Computed values

* K$_2$PbSeSO$_8$ (space group R3m): MACE-MPA-0 (machine-learned potential) (remark: doubtful: the cell and its end members may not have kept one structure) E$_{mix}$ (ref. K$_2$PbS$_2$O$_8$ and K$_2$PbSe$_2$O$_8$, both R$\bar{3}$m) 6.163 meV/atom